{"formula": "monoclinic K2LiPuCl6", "sg": "P2_1/c, No. 14", "xc": "r2SCAN+rVV10", "absolute local spin moment on Pu including SOC [μB]": 4.53, "total spin magnetic moment with spin-orbit coupling [μB per formula unit]": 4.85}
{"formula": "tetragonal Y4Rh2IrGa", "sg": "P4/mmm, No. 123", "xc": "r2SCAN", "computed band-gap energy [eV]": 0.00}
{"formula": "Cu2InGaS4", "sg": "I-42m", "case": "at 600 K", "xc": "r2SCAN", "intragranular κ_lat along the a axis (grain size 100 nm) [W m⁻¹ K⁻¹]": 2.2, "grain-interior phonon thermal conductivity parallel to b at 100 nm grain size [W m⁻¹ K⁻¹]": 2.2, "κ_L along c in a single 100 nm grain [W m⁻¹ K⁻¹]": 1.7}
{"formula": "Bi2GeO5", "sg": "C2/c", "xc": "r2SCAN", "bulk-to-shear modulus ratio": 2.01, "compressional wave velocity [km s⁻¹]": 3.35, "transverse sound velocity [km s⁻¹]": 1.83, "mean sound speed [km s⁻¹]": 2.04, "T_D [K]": 243, "minimum lattice contribution to the thermal conductivity [W m⁻¹ K⁻¹]": 0.62}
{"formula": "Ca5As4", "sg": "Cmce", "case": "electrons", "xc": "r2SCAN + spin-orbit coupling", "remark": "The undoped crystal's own electrons and holes change the coefficient by 10 μV/K or more up to 10¹⁹ per cm³ at 600 K and up to 10²⁰ at 900 K, and the second set's often at heavier doping and lower temperature too. Those values hang on the gap, and on giving electrons and holes the same relaxation time. r2SCAN usually makes a gap too narrow. HSE06 gives these bands a gap of 0.80 eV", "maximum S²σ/τ at 300 K [×10¹⁰ W/(m K² s)]": 51, "maximum S²σ/τ at 600 K [×10¹⁰ W/(m K² s)]": 74, "maximum S²σ/τ at 900 K [×10¹⁰ W/(m K² s)]": 83}
{"formula": "orthorhombic RaPbSi2O6", "sg": "Cmcm, No. 63", "xc": "r2SCAN", "shortest Si–O bond length [Å]": 1.61, "shortest Pb–O bond length [Å]": 2.34, "shortest Ra–O bond length [Å]": 2.89}
{"formula": "rhombohedral Ba4Ir3NbO12", "sg": "R-3m, No. 166", "xc": "r2SCAN", "bulk-to-shear modulus ratio": 2.63, "compressional wave velocity [km s⁻¹]": 5.09, "transverse sound velocity [km s⁻¹]": 2.56, "mean sound speed [km s⁻¹]": 2.87, "T_D [K]": 356, "minimum lattice contribution to the thermal conductivity [W m⁻¹ K⁻¹]": 0.99}
{"formula": "triclinic ZnSnF4", "sg": "P1, No. 1", "xc": "r2SCAN", "elastic shear modulus [GPa]": 15.8, "E-modulus [GPa]": 39.3, "Poisson's coefficient ν": 0.24, "D_calc [g/cm^3]": 4.94, "bulk modulus [GPa]": 24.7, "elastic anisotropy (universal index)": 2.5}